## monoclinic PbGdAgS3 in C2/m, monoclinic, 155Gd Mössbauer spectroscopy
r2SCAN meta-GGA results
Gd IS (vs. SmPd3 source): 0.51 mm/s
nuclear quadrupole coupling constant of gadolinium: 0.83 mm/s
Vzz at the Gd nucleus: 1.89 ×10²¹ V/m²
(Vxx − Vyy)/Vzz at the Gd site: 0.28